[r2SCAN meta-GGA] Hf10NiSnSb4 (I422): magnetic moment per atom = 0.00 μB/atom
[r2SCAN+SOC] Mo₂Ru₃Al (Cmmm): electronic density of states near the Fermi level (within about 0.2 eV) = 0.785 states/eV per atom
[r2SCAN+U] K2WCl2F4 (C2/m): potassium electric field gradient (Vzz) = 1.31 ×10²¹ V/m², quadrupole asymmetry parameter for potassium = 0.78, absolute value of eQV_zz/h at the potassium nucleus = 1.91 MHz, highest K NQR frequency = 1.05 MHz, tungsten electric field gradient (Vzz) = 10.0 ×10²¹ V/m², quadrupole asymmetry parameter for tungsten = 0.34
[r2SCAN meta-GGA] Ti₂CdC (P6₃/mmc): ρλ product = 14.5 10⁻¹⁶ Ω m², resistivity × electron MFP, best axis = 10.4 10⁻¹⁶ Ω m², resistivity × electron MFP, worst axis = 68.4 10⁻¹⁶ Ω m², charge-current spin polarization Pj (majority spin positive) = 0.00 %
[r2SCAN+rVV10] C₁₄H₁₅NO (P1̄): formation energy per atom = -0.06 eV/atom
[r2SCAN shifted to the HSE06 gap] KTb2CuS4 (Cmcm): n∞ = 2.37, electronic contribution to the dielectric constant = 5.60, refractive index at a wavelength of 589 nm = 2.53, birefringence in the long-wavelength limit = 0.129, 589 nm birefringence = 0.152, direct absorption onset at α = 1 μm⁻¹ = 2.26 eV
[r2SCAN+rVV10] amorphous silicon phosphorus boron aluminum oxide (P/(Si+P+B+Al) = 0.2, B/(Si+P+B+Al) = 0.09, Al/(Si+P+B+Al) = 0.07) (remark: a learned potential made the glass): longitudinal wave velocity = 5.64 km s⁻¹, transverse acoustic velocity = 3.36 km s⁻¹
[PET-MAD-S 1.6 (machine-learned potential)] Mg₃Pt₂AuGa₃ (P6̄2m) (remark: doubtful: it relaxed to a cell whose proportions differ from the given one's by over 8%): stiffness matrix element C44 = 39.81 GPa, Poisson's ratio (Voigt–Reuss–Hill average) = 0.388, isotropic aggregate VP = 3.592 km s⁻¹, transverse sound velocity vt of the polycrystalline aggregate = 1.535 km s⁻¹, Debye characteristic temperature from elastic data = 199.2 K
[r2SCAN meta-GGA] Ag₃In₂(PO₄)₃ (C2/c): energy above the convex hull = 0.0 meV/atom, cohesive energy = 4.73 eV/atom, crystallographic density Dx = 5.64 g/cm³
[r2SCAN meta-GGA] HfTiV4 (F-43m): lightness (L*) = 82, CIE a* = 1, b* = 4, CIELAB chroma C* = 4
[r2SCAN meta-GGA] Mg7Ti (Fm-3m): nearest-neighbour spacing d(Mg–Mg) = 3.14 Å, minimum Mg–Ti interatomic distance = 3.14 Å
[r2SCAN meta-GGA] ZrAuGa (P6̄m2): electron–phonon coupling constant λ = 0.32, proportion of the total e-ph coupling strength λ carried by the three lowest-lying branches = 20 %, SC transition temperature (Tc) = 0.00 K, anisotropic superconducting transition temperature = 0.00 K, phonon-enhanced Sommerfeld coefficient = 3.7 mJ/(K² mol of formula units), spin-summed density of states at the Fermi energy = 0.39 per eV per atom
[r2SCAN meta-GGA] Sr2Pt(OH)8 (P21/c): B/G ratio = 1.93, P-wave velocity VP = 4.65 km s⁻¹, shear wave velocity = 2.57 km s⁻¹, Debye sound velocity vD = 2.87 km s⁻¹, θ_Debye = 403 K, glass limit of κ_lat = 1.2 W/(m K)
[r2SCAN meta-GGA] HfTiCu (P4/mmm) (remark: doubtful: the average over energy may be far from the value at the Fermi level itself, and can even change the other way): electronic density of states near the Fermi level (within about 0.2 eV) = 0.503 states/eV per atom
[r2SCAN meta-GGA] Y₂ScZnC (P4/mmm): lightness (L*) = 70, CIE a* = -4, b* = -6, CIELAB chroma C* = 7
[r2SCAN + spin-orbit coupling] C₆H₂Br₂N₂O (P2₁2₁2₁): valence-band spin splitting = 14 meV, CB spin splitting = 0.00 meV
[r2SCAN+rVV10] InSn4Se5 (Immm): minimum In–Se interatomic distance = 2.96 Å, minimum Sn–Se interatomic distance = 2.97 Å
[r2SCAN+rVV10] LaYSb (I4/mmm): net magnetization = 0.21 T, spin polarization at the Fermi level = 9 %
[r2SCAN with HSE06 band edges] ScPd₂Ga/N-terminated diamond(111) (remark: this method failed its lab check): n-type Schottky barrier = 0.59 eV, p-type Schottky barrier = 4.71 eV
[DFT-LDA] C₈H₂₆Al₂N₄ (P1̄), at 6 GPa: hole effective mass mh* harmonically averaged over directions = 2.721 m₀
[r2SCAN meta-GGA] Rb3Nb(O2)4 (I-42m): static dielectric constant κ = 8.2
[r2SCAN meta-GGA] BaMg₉Ag₂ (I4₁/amd): width of the hyperbolic region = 0.00 eV, mean imaginary part of the interband dielectric function from 800 to 2500 nm = 54
[the learned potential PET-MAD, at its own relaxed structure and not DFT's] La₂MgSiN₄ (I4̄): V0 (MLIP-relaxed structure) = 14.16 Å^3/atom, ML-potential energy of formation for structures optimised with the same potential = -1.267 eV/atom, ML-potential decomposition energy (negative if stable, all structures relaxed with the same potential) = 222 meV/atom
[r2SCAN meta-GGA] TiPd6Cu (P4/mmm): width of the hyperbolic region = 0.00 eV, mean imaginary part of the interband dielectric function from 800 to 2500 nm = 43
[B3LYP] CaAuF₅ (P1̄) (remark: doubtful: it relaxed to a cell whose proportions differ from the given one's by over 8%): calculated band gap = 4.75 eV
[r2SCAN meta-GGA] Mg₃Zn₃S₂Te₄ (Cm), neutral vacant S site (next to 1 Mg and 3 Zn), 36-atom cell: calculated largest gap near EF = 1.838 eV, calculated energy separation between the highest filled and lowest empty states = 1.838 eV
[r2SCAN meta-GGA] TiGa₂Al (I4/mmm): density of states at the Fermi level = 0.36 per eV per atom
[r2SCAN meta-GGA] HfRhPdCu (Pmmm): palladium electric field gradient (Vzz) = -8.13 ×10²¹ V/m², quadrupole asymmetry parameter for palladium = 0.98, absolute value of eQV_zz/h at the palladium nucleus = 130 MHz, highest Pd NQR frequency = 34.4 MHz, copper electric field gradient (Vzz) = -3.00 ×10²¹ V/m², quadrupole asymmetry parameter for copper = 0.42
[WC] YRu₄Si₆ (I4̄2m), -4.5% uniaxial strain along [110]: electronic density of states near the Fermi level (within about 0.4 eV) = 0.362 states/eV per atom
[GGA-PBEsol] Ga3Al2N3Sb2 (Cm): formation energy per atom = -0.33 eV/atom
[r2SCAN with HSE06 band edges] BaW2TeO9 (P21), Te vacancy: ZPL position for electron capture by a center of charge -3 = 2.32 eV, structural relaxation energy after a defect of charge -3 captures an electron = 1.54 eV, avg. phonon energy (e⁻ capture at q = -3) = 52 meV, lower-bound estimate of the Huang–Rhys parameter S for electron trapping in charge state -3 = 29.9, classical nonradiative multiphonon (NMP) barrier for electron capture in charge state -3 = 0.10 eV, emission maximum assuming radiative electron capture by a center of charge -3 = 0.78 eV
[HSE06 hybrid DFT] Sc₄GeCBi (P2₁/m), Au dopant on a Bi site, 1 in 4: electronic density of states near the Fermi level (within about 0.4 eV) = 0.214 states/eV per atom